DFT results

Boltzmann equation in r2SCAN predicts that La$_2$GaAlO$_6$ in P2$_1$/c, monoclinic (temperature: 400) has a lattice thermal conductivity (κ$_{xx}$ + κ$_{yy}$ + κ$_{zz}$)/3 at 400 K (r2SCAN, BTE) of 3.97 W/(m K), a 400 K lattice thermal conductivity (LTC) in the lowest-κ direction from r2SCAN Boltzmann transport calculations of 3.58 W/(m K), a lattice thermal conductivity anisotropy ratio κ$_{max}$/κ$_{min}$ at 400 K (BTE, r2SCAN) of 1.26, a r2SCAN BTE mode-averaged phonon linewidth normalized by frequency at 400 K of 3.84 % and a fraction of the phonon thermal conductivity carried by interband tunneling at 400 K (r2SCAN BTE) of 23.15 %.